| Crystal | Space group | Functional | Result |
|---|---|---|---|
| NbMn4Rh | F-43m | r2SCAN meta-GGA | distance between nearest manganese atoms 2.43 angstrom; first-neighbor distance r(Mn–Rh) 2.88 angstrom; first-neighbor distance r(Nb–Mn) 2.89 angstrom |
| ZnGeTeO6 | P312 | r2SCAN meta-GGA | first-neighbor distance r(Ge–O) 1.90 angstrom; first-neighbor distance r(Te–O) 1.93 angstrom; first-neighbor distance r(Zn–O) 2.16 angstrom |